NbHfSe₂Te₂ in C2/m, (100)-plane biaxial strain: +0.5%
functional: DFT-HSE06
calculated band gap: 0.00 eV

PaBaLi₂F₈ in I4̄
functional: DFT-r2SCAN
calculated band gap: 1.03 eV